Computed values

| formula | symmetry | functional | remark | result |
|---|---|---|---|---|
| In2Cu2PtNiZr2 | P-4m2 | DFT (r2SCAN) | - | unit cell volume (Z = 1) 132.2 Å³ |
| CsCl-type KH | Pm-3m | DFT (r2SCAN) | doubtful | unit-cell volume (Z = 1) 38.12 Å³ |